Calculated properties

[r2SCAN meta-GGA] ruthenium iridium silicide (RuIr3Si2) (Pmc21, no. 26): Ir–Si nearest-neighbor distance = 2.40 Å, Ru–Si nearest-neighbor distance = 2.46 Å
[HSE06 hybrid DFT] monoclinic zirconium(IV) oxide, N(O)–La(Zr) center: association energy (La(Zr)′ + N(O)^{••••} -> (La(Zr)–N(O))^{•••}, energy cost of separating the pair) = 1.08 eV, association energy (La(Zr)′ + N(O)^{••} -> (La(Zr)–N(O))^{•}, energy cost of separating the pair) = 0.81 eV, association energy (La(Zr)′ + N(O)^{•} -> (La(Zr)–N(O))^{×}, energy cost of separating the pair) = 0.70 eV, association energy (La(Zr)′ + N(O)′ -> (La(Zr)–N(O))′′, energy cost of separating the pair) = -0.37 eV
[r2SCAN meta-GGA] magnesium cadmium zinc oxide (Mg30CdZnO32) (P4/mmm, no. 123): α_e = 1.79, E_b (electron polaron) = 157 meV, electron-polaron mass m_pol = 0.55 m_e, valence-band Fröhlich constant = 4.76, hole-polaron binding energy E_b = 435 meV, average ħω_LO = 85 meV
[r²SCAN+rVV10] RbHoSiSe4 (P21/m, no. 11): ⟨V_Bader⟩(Rb) = 28.5 Å^3, ⟨V_Bader⟩(Ho) = 16.4 Å^3, ⟨V_Bader⟩(Si) = 7.5 Å^3, ⟨V_Bader⟩(Se) = 36.0 Å^3
[r²SCAN+rVV10] Tl2ReOCl5 (I4mm, no. 107): formation energy relative to the convex hull = 68 meV atom⁻¹, E_coh = 3.64 eV atom⁻¹, ρ = 5.91 g/cm3, E_form (SOC) = -1.136 eV atom⁻¹
[rMS-RPBEl] Al3B2N5 (R3m, no. 160), neutral V(N) (site 2 of 5), relative to the pure elements, supercell of 40 atoms (remark: doubtful: it includes the strain energy of another functional's geometry): ΔE_f = 3.93 eV
[r²SCAN+rVV10 with HSE06 band edges] BaY2Te4 (Pnma), Te vacancy, site 4c at 0.37 0.25 0.53, in the growth that favours it most (remark: further charges may be stable): energy of formation for net charge +2 with the electron chemical potential at the VBM = -0.64 eV, energy of formation for net charge +1 with the electron chemical potential at the VBM = 0.66 eV, energy of formation for net charge 0 with the electron chemical potential at the VBM = 2.04 eV
[PET-OMAD-S (machine-learned potential)] Zr6CN (P312, no. 149): G_Hill = 59.19 GPa, Young's modulus E in the Hill approximation = 152.9 GPa, single-crystal elastic constant C11 = 199.7 GPa, single-crystal elastic constant C12 = 88.54 GPa, single-crystal elastic constant C13 = 79.51 GPa, single-crystal elastic constant C33 = 209.0 GPa
[r²SCAN and r²SCAN+rVV10] C3H5NO2SZn (P212121, no. 19) (remark: signs depend on the cell's orientation): clamped-ion electro-optic coefficient r41 = -0.19 pm/V, clamped-ion electro-optic coefficient r52 = -0.19 pm/V, clamped-ion electro-optic coefficient r63 = -0.20 pm/V
[PBE0] periclase (magnesium monoxide), Li(Mg)–F(O) center: association energy (F(O)^{•} + Li(Mg)′ -> (F(O)–Li(Mg))^{×}, energy cost of separating the pair) = 0.77 eV
[r2SCAN meta-GGA] Y-Sc compound Y3Sc2 (R-3m, no. 166): incompressibility = 42 GPa
[r²SCAN+rVV10] hexagonal MoSe2(0001) grown on cubic AlSb(111)B: work of separation (WoS) = 0.26 J/m2, shortest interatomic distance across the interface = 3.71 Å, interface dipole = -0.13 eV
[r2SCAN meta-GGA] Ba-Rh-In compound BaRh2In3 (Cmcm, no. 63): D(E_F) = 0.45 per eV per atom
[r2SCAN meta-GGA] Sc-Ti-Ag compound ScTiAg4 (P4/mmm, no. 123): second-order elastic constant C11 = 124 GPa, second-order elastic constant C12 = 118 GPa, second-order elastic constant C13 = 79.0 GPa, second-order elastic constant C33 = 176 GPa, second-order elastic constant C44 = 58.5 GPa, second-order elastic constant C66 = 93.1 GPa
[r²SCAN+SOC] Cd2ZnSe2S (Cmc21, no. 36): undoped Seebeck coefficient α at 900 K (scattering rate ∝ DOS) = -815 μV K⁻¹
[r2SCAN meta-GGA] Ba2Y3Si2O8F5 (Pba2, no. 32), T/K = 300: phonon frequency at which cumulative κ_lat reaches 50% of the total = 43 cm^-1, phonon frequency at which cumulative κ_lat reaches 90% of the total = 253 cm^-1